Computed values

V$_2$AlC in R-3m by r²SCAN => V 3d PDOS per atom integrated over occupied states 3.9, E$_F$-referenced center of mass of the occupied V 3d partial DOS -2.49 eV, Al 3p PDOS per atom integrated over occupied states 2.3, E$_F$-referenced center of mass of the occupied Al 3p partial DOS -3.30 eV, C 2p PDOS per atom integrated over occupied states 3.3, E$_F$-referenced center of mass of the occupied C 2p partial DOS -4.56 eV
K$_2$Th$_2$PuTe$_6$ in C2/m by r²SCAN+rVV10 => abs(m$_{spin}$) on Pu (SOC) 5.13 μ_B, total spin mag. moment incl. SO coupling 5.83 μB per formula unit
SmRu$_2$Si$_2$ in I4/mmm by r²SCAN => C11 283 GPa, C12 123 GPa, C13 89.4 GPa, C33 214 GPa, C44 81.6 GPa, C66 126 GPa
TaSn$_2$PtS$_8$ in P2/m by SCAN+rVV10 (remark: doubtful: the average over energy may be far from the value at the Fermi level itself, and can even change the other way) => D(E) averaged from about 0.4 eV below to about 0.4 eV above E$_F$ 0.234 states/eV per atom
In$_4$TeSe$_2$S in Cm by rVV10 => min. optical phonon freq. at Γ (imag. as negative) 37.02 cm^-1
Rb$_2$MgMnH$_6$ in P-3m1 by r²SCAN => in-plane (ab) hole effective mass 8.0 m₀
Ba$_2$BiFeO$_6$ in Fm-3m by r²SCAN+U and HSE06 => highest longitudinal-optic (LO) polar mode frequency 620 cm^-1
Sr$_3$C in Cmme, in the unit cell of Ba$_3$C by r²SCAN => average nearest-neighbor distance ⟨d$_{NN}$⟩ 2.981 angstrom, first-shell ⟨d⟩ at the Sr site 3.853 angstrom
Cu$_{0.125}$Zn$_{0.875}$O in P6$_3$mc, random-alloy phase by r²SCAN => heat of formation -1.48 eV atom⁻¹
Bi$_4$O$_7$ in P-1, hole transport by r²SCAN + spin-orbit coupling (remark: The undoped crystal's own electrons and holes change the coefficient by 10 μV/K or more up to 10¹⁸ per cm³ at 900 K, and the second set's often at heavier doping and lower temperature too. Those values hang on the gap, and on giving electrons and holes the same relaxation time. r2SCAN usually makes a gap too narrow. HSE06 gives these bands a gap of 2.14 eV) => (S²σ/τ)_max at T = 300 K 12 ×10¹⁰ W/(m K² s), (S²σ/τ)_max at T = 600 K 12 ×10¹⁰ W/(m K² s), (S²σ/τ)_max at T = 900 K 13 ×10¹⁰ W/(m K² s)
InSbTe$_3$ in R3m, under +4.5% shear between [1-100] and [0001] by r²SCAN+D3(BJ) => strain energy 1.024 meV atom⁻¹, shearing stress (τ) 0.216 GPa
SrMgPd$_2$Zn in I-4m2 by r²SCAN => computed E$_{gap}$ 0.00 eV